DFT results

Cd3SSeTe (space group Cc), (0 1 0) surface, 11.3 Å film
functional: r²SCAN
conduction band minimum below the vacuum level: 4.21 eV

GdAlO3 (space group Imma), (001) surface, ending in half a plane of O over O, from the bulk band edges
functional: r²SCAN
conduction band minimum below the vacuum level: 2.65 eV

SbTeCl, 2D form
functional: PBEsol
remark: doubtful
conduction band minimum below the vacuum level: 3.94 eV

beta-Rb2C2O4, (0 2 1) surface, outermost layer O, subsurface Rb, from the bulk band edges
functional: HSE06
conduction band minimum below the vacuum level: 1.57 eV

InSeO3F (space group P21/m), (1 0 0) surface, 8.4 Å film
functional: HSE03
conduction band minimum below the vacuum level: 4.55 eV

YGaN2 (space group P3m1), (11-20) surface, 3.5 Å film
functional: rSCAN
conduction band minimum below the vacuum level: 1.85 eV

Ca4N2S (space group Cmcm), (0 0 1) surface, outermost layer Ca, subsurface N, from the bulk band edges
functional: r²SCAN
conduction band minimum below the vacuum level: 1.10 eV

LiMnVF6 (space group P42nm), (1 0 0) surface, outermost layer 3 F, subsurface LiMnV, from the bulk band edges
functional: HSE06
conduction band minimum below the vacuum level: 4.02 eV

Al5P2Sb3 (space group I-4m2), (1 0 0) surface, 8.3 Å film
functional: r²SCAN
conduction band minimum below the vacuum level: 4.13 eV

Fr2Pd3Te4 (space group Fmmm), (1 1 0) surface, 6.0 Å film
functional: MS0
conduction band minimum below the vacuum level: 3.13 eV

RuWO5 (space group Amm2), (1 1 0) surface, 4.0 Å film
functional: HSE06
remark: doubtful: the run may have ended in a false, metastable or unconverged electronic or spin state
conduction band minimum below the vacuum level: 7.53 eV

α-Ga2O3 (space group R-3c), (01-12) surface, outermost layer O, subsurface Ga, from the bulk band edges
functional: HSE06
conduction band minimum below the vacuum level: 3.31 eV
experimental value: Ga2O3 (C2/m): surface electron affinity = 4 eV (approximate)

Ba2InIrO6 (space group C2/m), (100) surface, ending in BaO (out of Ba2InIrO) over 2 O, BaInIr (out of Ba2InIrO) and O, from the bulk band edges
functional: r²SCAN
conduction band minimum below the vacuum level: 2.96 eV

TlAgSe (space group Pnma), (0 0 1) surface, outermost layer Tl, subsurface Se, from the bulk band edges
functional: r²SCAN
conduction band minimum below the vacuum level: 3.32 eV

SiTe2 (space group Ibam), (0 1 0) surface, outermost layer Te, subsurface Si, from the bulk band edges
functional: HSE06
conduction band minimum below the vacuum level: 4.68 eV

orthorhombic CsPbBr3 (space group Pnma), (101) surface, ending in Br over Cs, from the bulk band edges
functional: HSE06
conduction band minimum below the vacuum level: 2.85 eV

CdSn4Te5 (space group I4/mmm), (1 1 0) surface, 9.4 Å film
functional: r²SCAN
conduction band minimum below the vacuum level: 4.05 eV

BaBPO5 (space group P3121), (10-10) surface, ending in half a plane of O over half a plane of O and BaP, from the bulk band edges
functional: r²SCAN
conduction band minimum below the vacuum level: 0.77 eV

BaAu2VSe4 (space group I222), (0 1 0) surface, 7.8 Å film
functional: HSE06
remark: doubtful: this k-mesh is coarse for a metal
conduction band minimum below the vacuum level: 4.47 eV

TlCdSb, slab cut parallel to the (010) plane, about 10 Å thick
functional: HSE06
remark: doubtful: this k-mesh is coarse for a metal
conduction band minimum below the vacuum level: 3.66 eV

GaV3O8 (space group Cm), (010) surface, ending in GaV3O8 over GaV3O8, from the bulk band edges
functional: HSE06
conduction band minimum below the vacuum level: 4.69 eV

AuPS2, 2D form
functional: PBEsol
remark: doubtful
conduction band minimum below the vacuum level: 4.00 eV

X1-Lu2SiO5, (0 0 1) surface, outermost layer O, subsurface half a layer of Lu2Si2O2, O, O and O, from the bulk band edges
functional: HSE06
conduction band minimum below the vacuum level: 2.55 eV

SrZnF4 (space group I41/a), (1 0 1) surface, outermost layer SrF, subsurface F, from the bulk band edges
functional: r²SCAN
conduction band minimum below the vacuum level: 1.21 eV

Hg2Zn2SeTe3 (space group P3m1), (11-20) surface, 8.7 Å film
functional: PBEsol
conduction band minimum below the vacuum level: 4.13 eV

SrCaSi (space group Pnma), (101) surface, ending in SrSi over Sr, from the bulk band edges
functional: r²SCAN
conduction band minimum below the vacuum level: 2.26 eV

Sb2TeSe2 (space group R-3m), (01-15) surface, outermost layer Se, subsurface Sb2Te, from the bulk band edges
functional: r2SCAN+rVV10
conduction band minimum below the vacuum level: 4.19 eV

Au3TaTe4 (space group P-43m), (110) surface, ending in half a plane of Au2Te2 over AuTaTe2, from the bulk band edges
functional: r2SCAN+rVV10
conduction band minimum below the vacuum level: 3.16 eV

Pb2(HF2)(PF6)F2 (space group P-1), (10-1) surface, ending in 2 F over F, from the bulk band edges
functional: r2SCAN+rVV10
conduction band minimum below the vacuum level: 2.36 eV

Mg2V2O7 (space group C2/m), (110) surface, 10.1 Å film
functional: r2SCAN+D3(BJ)
conduction band minimum below the vacuum level: 4.61 eV